Calculated properties

Compound, Space group, Theory, Result
Zn2NiY8, C2/m, r2SCAN meta-GGA, single-crystal elastic constant C11 78.6 GPa; single-crystal elastic constant C12 36.7 GPa; single-crystal elastic constant C13 40.6 GPa; single-crystal elastic constant C22 83.1 GPa; single-crystal elastic constant C23 34.8 GPa; single-crystal elastic constant C33 79.9 GPa
Mg2PdO4, Cmmm, r2SCAN meta-GGA, single-crystal elastic constant C44 75.7 GPa; single-crystal elastic constant C55 64.6 GPa; single-crystal elastic constant C66 65.6 GPa
PtCoLa2O6, P21/c, r2SCAN+U, single-crystal elastic constant C46 6.1 GPa
CrKCs2F6, Fm-3m, r2SCAN+U, single-crystal elastic constant C11 79.8 GPa; single-crystal elastic constant C12 21.5 GPa; single-crystal elastic constant C44 16.2 GPa
Zn4Pd2La3, C2/m, r2SCAN meta-GGA, single-crystal elastic constant C46 -0.5 GPa
AlMnHf, Imma, r2SCAN meta-GGA, single-crystal elastic constant C44 93.7 GPa; single-crystal elastic constant C55 89.6 GPa; single-crystal elastic constant C66 74.0 GPa
LaTiN2, Pmmn, r2SCAN meta-GGA, single-crystal elastic constant C44 94.7 GPa; single-crystal elastic constant C55 46.5 GPa; single-crystal elastic constant C66 124 GPa
Ga6Ta10N, P-31m, r2SCAN meta-GGA, single-crystal elastic constant C11 380 GPa; single-crystal elastic constant C12 144 GPa; single-crystal elastic constant C13 107 GPa; single-crystal elastic constant C33 401 GPa; single-crystal elastic constant C44 113 GPa; single-crystal elastic constant C15 16.6 GPa
C7H6Cl4N2O2, Cc, r2SCAN+rVV10, single-crystal elastic constant C11 20.2 GPa; single-crystal elastic constant C12 10.3 GPa; single-crystal elastic constant C13 9.4 GPa; single-crystal elastic constant C22 19.5 GPa; single-crystal elastic constant C23 7.8 GPa; single-crystal elastic constant C33 40.5 GPa
AlCo2LaC, Cmcm, r2SCAN meta-GGA, single-crystal elastic constant C11 158 GPa; single-crystal elastic constant C12 22.4 GPa; single-crystal elastic constant C13 76.4 GPa; single-crystal elastic constant C22 194 GPa; single-crystal elastic constant C23 47.9 GPa; single-crystal elastic constant C33 209 GPa
SnPtSm, Pnma, r2SCAN meta-GGA, single-crystal elastic constant C44 56.5 GPa; single-crystal elastic constant C55 45.1 GPa; single-crystal elastic constant C66 43.5 GPa
HgTh2, I4/mcm, r2SCAN meta-GGA, single-crystal elastic constant C11 110 GPa; single-crystal elastic constant C12 63.5 GPa; single-crystal elastic constant C13 54.4 GPa; single-crystal elastic constant C33 107 GPa; single-crystal elastic constant C44 28.1 GPa; single-crystal elastic constant C66 27.3 GPa
NiCoP2, Pmc21, r2SCAN meta-GGA, single-crystal elastic constant C44 111 GPa; single-crystal elastic constant C55 104 GPa; single-crystal elastic constant C66 44.0 GPa
Cr2SeS2, Immm, r2SCAN meta-GGA, single-crystal elastic constant C11 163 GPa; single-crystal elastic constant C12 31.0 GPa; single-crystal elastic constant C13 58.3 GPa; single-crystal elastic constant C22 205 GPa; single-crystal elastic constant C23 33.6 GPa; single-crystal elastic constant C33 120 GPa
CrNb2Se6, P-1, r2SCAN+rVV10, single-crystal elastic constant C44 26.7 GPa; single-crystal elastic constant C55 32.3 GPa; single-crystal elastic constant C66 17.5 GPa; single-crystal elastic constant C14 2.7 GPa; single-crystal elastic constant C15 0.6 GPa; single-crystal elastic constant C16 0.4 GPa
C2H6N4NaO4P, C2/c, r2SCAN+rVV10, single-crystal elastic constant C11 49.7 GPa; single-crystal elastic constant C12 40.4 GPa; single-crystal elastic constant C13 23.6 GPa; single-crystal elastic constant C22 58.7 GPa; single-crystal elastic constant C23 6.6 GPa; single-crystal elastic constant C33 36.4 GPa